According to r2SCAN+U, FeTi2O2(PO4)2 [P2_1/c, monoclinic] has an elastic modulus c44 of 52.3 GPa, an elastic modulus c55 of 46.7 GPa, an elastic modulus c66 of 51.6 GPa, an elastic modulus c15 of 21.9 GPa, an elastic modulus c25 of 19.9 GPa and an elastic modulus c35 of 26.3 GPa.
At the r2SCAN+U shifted to the HSE06 gap level, Sr2ScWO6 [P2_1/c, monoclinic] shows a n(589 nm) at 51° from the a axis of 1.82, a n_b(589 nm) of 2.30 and a principal index of refraction at λ = 589 nm with vibration direction 16° from c of 2.72.